Computed values

With DFT (PBE), we obtain for Ag3W4 (#42) a unit cell volume (Z = 4) of 468.1 Å³ and a volume per atom of 16.72 Å³.
Calculations on Cr6NbGe6 (#191) with r2SCAN meta-GGA yield a unit cell volume of 176.0 Å³ and a number of formula units Z of 1.
With r2SCAN+D3(BJ), we obtain for CdI2-type silicon(IV) sulfide a conventional cell volume (Z = 1) of 54.32 Å³.
With optB86b-vdW, we obtain for TiGe2 (titanium digermanide) (#139) a unit-cell volume of 96.57 Å³ and a number of formula units Z of 2.
Calculations on GaNi12B5 (#71) with r2SCAN meta-GGA yield a unit-cell volume (Z = 2) of 330.1 Å³ and a volume per atom of 9.170 Å³.
Calculations on chalcopyrite BeSnAs2 (I-42d) with HSE06 hybrid DFT yield a conventional cell volume (Z = 4) of 353.4 Å³ and a volume per atom of 22.09 Å³.
With DFT (PBE), we obtain for TlYMg (#189) a volume of the conventional unit cell of 231.5 Å³ and a number of formula units Z of 3.
Calculations on TaNbCu3Al3 (P4mm) with r2SCAN+D3(BJ)-ATM yield a cell volume (8 atoms) of 115.8 Å³.
Calculations on SrIBr2 (#12) with r2SCAN+rVV10 yield a conventional cell volume (Z = 4) of 662.6 Å³ and a volume per atom of 41.41 Å³.
Calculations on NiCoGe4 (#123) with PET-OMat-S (machine-learned potential) yield a volume of the conventional unit cell of 91.49 Å³ and a number of atoms in the cell of 6.
Calculations on Fe2Hf (#227) with r2SCAN meta-GGA yield a cell volume V (24 atoms) of 345.1 Å³.
Calculations on CrS (chromous sulfide) (#194) with MACE-MPA-0 (machine-learned potential) (remark: not the ground state) yield a unit cell volume of 57.05 Å³ and a number of atoms in the cell of 4.
Calculations on Sn2CdPb3Te6 (#65) with PET-OMat-S (machine-learned potential) yield a unit cell volume of 805.7 Å³ and a number of formula units Z of 2.
With DFT (PBEsol), we obtain for BiZnFr (#187) a volume of the conventional unit cell (Z = 1) of 116.6 Å³.
Calculations on TiZr3In3S8 (#166) with r2SCAN meta-GGA yield a conventional cell volume (hexagonal axes) of 1048 Å³ and a number of formula units Z of 3.
Calculations on ZnCuRb2F6 (#47) with r2SCAN+U yield a unit cell volume of 137.7 Å³ and a number of atoms in the cell of 10.
Calculations on Al3GaP3Sb (#8) with PET-OMat-S (machine-learned potential) yield a unit cell volume of 368.5 Å³, a number of atoms in the cell of 16 and a volume per atom of 23.03 Å³.
With DFT-LDA, we obtain for W2CaBaO8 (#82) a cell volume of 338.0 Å³, a number of formula units Z of 2 and a volume per atom of 14.08 Å³.
With r2SCANh, we obtain for InPtBaKTe4 (#140) a volume of the conventional unit cell (Z = 4) of 1056 Å³.
Calculations on cubic Laves phase Ir2Eu with MACE-MPA-0 (machine-learned potential) yield a unit cell volume (24 atoms) of 449.5 Å³.
With HSE06 hybrid DFT, we obtain for Ru2SrO6 (#162) a unit cell volume (Z = 1) of 122.3 Å³ and a volume per atom of 13.59 Å³.
Calculations on CaF2-type cobalt disilicide with r2SCAN meta-GGA yield a volume of the conventional unit cell (Z = 4) of 150.1 Å³.
With DFT (PBEsol), we obtain for Fe2AgSbTe4 (#39) (remark: not the ground state) a cell volume of 921.0 Å³ and a number of formula units Z of 4.
Calculations on GeSnO2 (#99) with vdW-DF-cx yield a conventional cell volume of 63.97 Å³, a number of atoms in the cell of 4 and a volume per atom of 15.99 Å³.